Computed values

WPt<sub>3</sub> in I4/mmm by r2SCAN => ρ<sub>ph</sub>(300 K) in the ab plane 15.20 uOhm cm, c-axis electron-phonon resistivity at 300 K 27.38 uOhm cm, dimensionless electron–phonon coupling λ<sub>el</sub>-ph 0.392, electronic mean free path at T = 300 K 6.030 nm